DFT results

When Tl2BiFeO6 (C2/c) is calculated with r2SCAN+U, the m_e*[010] is 1.5 m₀, the m_e* (⊥ ab) is 2.0 m₀ and the m_e* along a is 5.8 m₀. We ran r2SCAN meta-GGA on Ac6OsO12 (R-3) and found that its m_e* in the ab plane is 17 m₀ and its electron effective mass m_e* along the c direction is 14 m₀. When rhombohedral BiNa2CsBr6 (R3, #146) is calculated with r2SCAN+rVV10, the m_e* in the ab plane is 2.4 m₀ and the electron effective mass m_e* along the c direction is 14 m₀. When monoclinic C8H14ClNO (P21, #4) is calculated with r2SCAN+rVV10, the m_e* along a is 2.1 m₀ and the m_e*[010] is 2.8 m₀. When monoclinic NbO(PO4) (P21/c) is calculated with r2SCAN meta-GGA, the m_e*[010] is 0.40 m₀. We ran r2SCAN+U on orthorhombic Ga2MnTeO8 (Cmmm, #65) and found that its electron effective mass m_e* along the c direction is 2.7 m₀, its m_e*[010] is 9.2 m₀ and its m_e* along a is 11 m₀. We ran r2SCAN meta-GGA on tetragonal SnMg4Si (P4/mmm, #123) and found that its m_e* in the ab plane is 0.34 m₀ and its electron effective mass m_e* along the c direction is 0.23 m₀. In experiments on Mg2Si0.5Sn0.5 (alloy, Fm-3m), the electron mass is 0.9 m_e (polycrystal, 1.9e+20 carriers per cm³, density-of-states, n-type, Sb-doped, two conduction bands, low-temperature heat capacity). We ran r2SCAN+rVV10 on C8H7FO2 (P21/c) and found that its m_e* along a is 2.8 m₀ and its m_e*[010] is 13 m₀. We ran r2SCAN+rVV10 on C6H2N6O2 (P21/c) and found that its m_e*[010] is 9.0 m₀ and its m_e* at 4° from the (100) plane normal is 40 m₀. When Au(BF4)F (P4/n) is calculated with r2SCAN meta-GGA, the m_e* in the ab plane is 26 m₀ and the electron effective mass m_e* along the c direction is 0.93 m₀. We ran r2SCAN meta-GGA on Sr2Mn2O4Te (Pnma) and found that its m_e* along a is 1.2 m₀, its m_e*[010] is 4.2 m₀ and its electron effective mass m_e* along the c direction is 9.7 m₀. We ran r2SCAN+U on monoclinic lithium vanadium pyrophosphate (P21, #4) and found that its effective mass of electrons at an angle of 8° to the crystallographic a axis is 13 m₀ and its m_e*[010] is 20 m₀. When Cu3SeI (P1) is calculated with r2SCAN+rVV10, the effective mass of electrons at an angle of 10° to the crystallographic a axis is 0.19 m₀, the electron effective mass at 20° from the normal to the ac plane is 0.26 m₀ and the m_e* (17° from c*) is 0.46 m₀. When orthorhombic MoZnTeO6 (P21212, #18) is calculated with r2SCAN+rVV10, the m_e* along a is 0.99 m₀, the m_e*[010] is 1.4 m₀ and the electron effective mass m_e* along the c direction is 12 m₀. When orthorhombic Ag2NaBr2Cl (Cmc21, #36) is calculated with r2SCAN+rVV10, the electron effective mass m_e* along the c direction is 0.34 m₀, the m_e*[010] is 0.35 m₀ and the m_e* along a is 0.36 m₀. When TlMgGaF6 (Imma) is calculated with r2SCAN meta-GGA, the m_e*[010] is 1.7 m₀, the m_e* along a is 2.4 m₀ and the electron effective mass m_e* along the c direction is 3.1 m₀.